DFT results

[DFT (r2SCAN)] hcp Ru (P63/mmc), -1.5% uniaxial strain along [0001] (remark: doubtful): energy relative to the unstrained cell = 5.542 meV/atom
[hybrid DFT (HSE06)] BaTi5O11 (P21/c), hole transport: Seebeck coefficient at 300 K (doping 1e+18 per cm³) = 632 μV/K, Seebeck coefficient at 300 K (doping 1e+19 per cm³) = 435 μV/K, Seebeck coefficient at 300 K (doping 1e+20 per cm³) = 243 μV/K
[r2SCAN + spin-orbit coupling] Ba3B6O11F2 (P21), hole transport (remark: The holes are so heavy that they may hop rather than move in bands, which the calculation assumes): Seebeck coefficient at 900 K (doping 1e+18 per cm³) = 774 μV/K, Seebeck coefficient at 900 K (doping 1e+19 per cm³) = 576 μV/K, Seebeck coefficient at 900 K (doping 1e+20 per cm³) = 377 μV/K, Seebeck coefficient at 900 K (doping 1e+21 per cm³) = 171 μV/K
[HSEsol] CaMg12Cd3Te16 (I-43m): volume = 33.8 Å³ per atom
[r2SCAN+rVV10] Pm-3m Ti3AlC(100) on a Fm-3m GeTe(100) substrate (remark: this method failed a lab check: work of separation): work of separation = 1.99 J/m²
[DFT (r2SCAN)] Nb2O3 (C2/c): shear modulus = 114 GPa, Young's modulus = 294 GPa
[PET-MAD-S 1.6 (machine-learned potential)] SnGe2SSe2 (P3m1) (remark: doubtful: it relaxed to a cell whose proportions differ from the given one's by over 8%): lowest optical phonon at the zone centre (negative if imaginary) = 30.32 cm⁻¹
[HSE06@PBE] MgZnSSe (R3m), +1% biaxial strain in the (10-10) plane: calculated band gap = 2.86 eV
[DFT (r2SCAN)] hexagonal La2O3, Ge–Zr defect pair (Ge_La–Zr_La) (remark: the host may rearrange around Ge_La–Zr_La(+3)): transition level above valence band (+3/+2) = -0.24 eV
[r2SCAN+U] Ra2ScWO6 (R-3m): electron density of states mass = 1.6 m_e, effective density of conduction states at 300 K = 4.9e+19 per cm³, distance to the next conduction band of its spin = 0.00 eV, hole mass = 2.9 m_e, hole density of states mass = 5.7 m_e, effective density of valence states at 300 K = 3.4e+20 per cm³
[r2SCAN+rVV10 shifted to the HSE06 gap] C13H14FNO2S2Si (P-1): onset of direct absorption at 1 per μm = 3.93 eV, calculated onset above band gap = 0.10 eV, onset of direct absorption at 10 per μm = 3.98 eV, direct absorption at 589 nm = 0.00 per μm, efficiency of an ideal solar cell 0.5 μm thick by direct absorption = 0.1 %
[r2SCAN+rVV10] P-3m1 PtSe2(0001) on an I4/mmm Ca4As2O(001) substrate: shortest distance across = 3.00 Å, interface dipole = 1.45 eV